First-principles data

Calculations on the (10-10) surface of trigonal Pt$_3$Bi$_4$S$_2$ (P31m) (sites: 2) with RPA, on RPBE's structures (remark: relaxed again to a volume 13% larger than its try's) yield an adsorption energy of CO in the RPA of -0.76 eV.